Simulation summary

Within DFT (r2SCAN), CoPt3Cu4 [C2/m] is found to have a cell volume V of 210.5 Å³ and a number of atoms in the cell of 16.

InGe2Sb [I-42d] was studied in r²SCAN+rVV10, where its cell volume V equals 459.8 Å³ and its number of atoms in the cell equals 16.